| formula | space group | case | method | result |
|---|---|---|---|---|
| HfRhAs | Pnma | - | r2SCAN meta-GGA | field gradient Vzz (Hf) -9.26 ×10²¹ V/m²; field gradient's asymmetry (Hf) 0.08; quadrupole coupling size (Hf) 754 MHz; highest NQR line (Hf) 162 MHz |
| CaRu₂AsP | I4mm | - | r2SCAN meta-GGA | electrons per atom (filled shells, P 3p) 3.5; band centre from the Fermi level (filled shells, P 3p) -5.04 eV |
| GaSb | - | interstitial Cu atom (Cuᵢ), in the growth limit that most favours this defect | r2SCAN+rVV10 with HSE06 band edges | formation energy with Fermi level at valence band top (charge 0) 1.97 eV |
| ordered TaSe₀.₂₅S₂.₇₅ | Pm | -1% (010) biaxial strain | HSE06+D3(BJ) | calculated band gap 0.50 eV |